Task: estimate the r2SCAN+U+rVV10 result for VScRbCl6 (P-31c, trigonal).
Answer: net magnetization 0.13 T

Q: What does r2SCAN+rVV10 give for Bi3InBa2Li4 (P-4m2, tetragonal)?
A: The net magnetization is 0.032 T and the spin polarisation at the Fermi level is 16 %.

Q: What does r²SCAN give for NiCrSrP2 (I-4m2, tetragonal)?
A: The net magnetization is 0.26 T and the spin polarisation at the Fermi level is 92 %.

Task: estimate the r2SCAN+U result for Fe9Ti3O16 (P-1).
Answer: net magnetization 0.075 T

Task: estimate the r²SCAN result for Pd3NiFe4 (C2/m, monoclinic).
Answer: net magnetization 1.54 T and spin polarisation at the Fermi level -59 %

Q: What does r2SCAN+rVV10 give for C6H10CuLi2O11 (P-1, triclinic)?
A: The net magnetization is 0.043 T.

Q: What does r²SCAN give for Rh3Ni2 (C2/m, monoclinic)?
A: The net magnetization is 0.62 T and the spin polarisation at the Fermi level is -12 %.

Q: What does r²SCAN give for Pu3ULi4Se8 (R-3m, rhombohedral)?
A: The net magnetization is 0.54 T.

Q: What does r²SCAN give for Ru2SrKO8 (C2/m, monoclinic)?
A: The net magnetization is 0.17 T and the spin polarisation at the Fermi level is 100 %.

Task: estimate the r2SCAN+U+rVV10 result for CuRb2Br3Cl (Immm, orthorhombic).
Answer: net magnetization 0.054 T and spin polarisation at the Fermi level -57 %

Task: estimate the r²SCAN result for Mn6Mo6C (Fd-3m, cubic).
Answer: net magnetization 0.39 T and spin polarisation at the Fermi level -5 %

Task: estimate the r²SCAN result for NaPuO3 (Pnma).
Answer: net magnetization 0.51 T

Task: estimate the r²SCAN result for USeF (P-6m2, hexagonal).
Answer: net magnetization 0.57 T and spin polarisation at the Fermi level 84 %

Task: estimate the r²SCAN result for Ni3Co (R-3m, rhombohedral).
Answer: net magnetization 1.10 T and spin polarisation at the Fermi level -73 %
As measured, Ni3Co (Fm-3m) has a saturation moment per atom of 0.9 μB (extrapolated to 0 K and infinite field, magnetic induction).

Task: estimate the r2SCAN+rVV10 result for PuLiI3 (P2_1/m, monoclinic).
Answer: net magnetization 0.38 T

Q: What does r²SCAN give for Ni5Cr (P-62m, hexagonal)?
A: The net magnetization is 0.99 T and the spin polarisation at the Fermi level is -55 %.